formula  symmetry  functional  result
orthorhombic intermetallic Y3InAl  Cmcm, no. 63  r2SCAN  plasma frequency ωp 2.65 eV; root-mean-square Fermi velocity 3.62 ×10⁵ m/s; ρλ 27.2 ×10⁻¹⁶ Ω m²; minimum plasma energy ħω_p 1.68 eV; maximum plasma frequency 3.02 eV; best-axis ρλ 21.5 ×10⁻¹⁶ Ω m²
cubic intermetallic Sc2NiAu  Fm-3m, no. 225  r2SCAN  volume-normalised absorption cross-section of a small spherical particle in water over 400–700 nm 23 μm²/μm³; volume-normalised absorption cross-section of a small spherical particle in water over 700–1350 nm 11 μm²/μm³